1. MoW5Ir4Ni2 [Cm], +1.2% biaxial strain in the (001) plane: GGA-PBEsol mean atomic volume 14.4 Å³ per atom
2. Be3P2 [P42/nmc], at 300 K: r²SCAN force from third-order IFCs as % of that from second-order IFCs at classical thermal displacements 21, four-phonon share of heat-carrying phonon scattering in per cent 7, off-diagonal contribution to lattice thermal conductivity in percent 5
3. NbAmNa5P4 [Cc]: r²SCAN energy above the convex hull 22 meV/atom, atomization energy per atom 3.26 eV/atom, D_calc 3.56 g/cc, formation energy with SOC -0.746 eV/atom
4. ZrFe4As2 [P42/mnm]: r²SCAN net spin moment 1.41 Bohr magnetons per atom